Simulation summary

Crystal, Symmetry, Method, Average phonon frequency (r2SCAN+U) [cm^-1], Maximum phonon frequency ω_max calculated with r²SCAN+U [cm^-1], Zero-point vibrational energy (ZPVE) calculated with r2SCAN+U [meV per atom]
Ca4Mn3O10, Pbca, "r2SCAN+U, harmonic", 359, 803, 66.8